Q: What does r²SCAN+rVV10 give for trigonal Br$_{6}$Eu$_{2}$Sn (P$\bar{3}$m1)?
A: The ΔH$_{f}$ is -1.78 eV/atom.